First-principles data

tetragonal Rh5Pd (P4/mmm) | DFT-r2SCAN (remark: metallic, and in good metals electrons carry most of the heat) | Wiedemann–Franz electronic thermal conductivity at 300 K 86 W/mK | bulk modulus divided by modulus of rigidity 1.97 | longitudinal sound velocity 5.97 km/s | shear wave velocity 3.28 km/s | Debye-averaged speed of sound 3.66 km/s | Debye characteristic temperature 453 K | lower limit of lattice thermal conductivity 1.2 W/mK
orthorhombic CaGa (Cmcm) | DFT-r2SCAN (remark: metallic, and in good metals electrons carry most of the heat) | Wiedemann–Franz electronic thermal conductivity at 300 K 17 W/mK | bulk modulus divided by modulus of rigidity 1.41 | longitudinal sound velocity 4.61 km/s | shear wave velocity 2.78 km/s | Debye-averaged speed of sound 3.07 km/s | Debye characteristic temperature 310 K | lower limit of lattice thermal conductivity 0.65 W/mK
orthorhombic V3B4 (Immm), at 300 K | DFT-r2SCAN (remark: metallic, and in good metals electrons carry most of the heat; the lattice part leaves out scattering by electrons, so may be too high) | Wiedemann–Franz electronic thermal conductivity at 300 K 72 W/mK | lattice thermal conductivity along the a axis 130 W/mK | κL along b 110 W/mK | c-axis lattice thermal conductivity 83 W/mK
trigonal Ca2CuZn6 (P-3m1) | DFT-r2SCAN (remark: metallic, and in good metals electrons carry most of the heat) | Wiedemann–Franz electronic thermal conductivity at 300 K 27 W/mK | bulk modulus divided by modulus of rigidity 3.77 | longitudinal sound velocity 3.93 km/s | shear wave velocity 1.74 km/s | Debye-averaged speed of sound 1.96 km/s | Debye characteristic temperature 224 K | lower limit of lattice thermal conductivity 0.60 W/mK